Calculated properties

At the DFT-r2SCAN level, alpha-trilithium hexahydroaluminate shows an electronic contribution to the dielectric constant of 3.47, a lattice contribution to the static dielectric constant of 5.51, a refractive index n of 1.86, a double refraction of 0.029, a reflectance in the transparent region below the gap of 0.091 and an electronic polarizability volume of 9.34 Å³ per formula unit.

According to r2SCAN with HSE06 band edges, a vacant nitrogen site (VN) in alpha-trisilicon tetranitride (space group P31c) (Wyckoff position 2a (0, 0, 0.29)) has an unpaired-spin count for q = +1 of 0.00, an unpaired-spin count for q = 0 of 1, an unpaired-spin count for q = -1 of 0.00, an unpaired-spin count for q = -2 of 1 and an unpaired-spin count for q = -3 of 0.00.

According to DFT-r2SCAN, Y12Ni6P (space group Im-3) has a dip position in the reflection spectrum of 700 nm and a dip reflectivity R_dip of 47 %.

At the DFT-r2SCAN level, La3Mg2Sb3O14 (space group R-3m) shows a CBM effective mass of 0.44 m₀.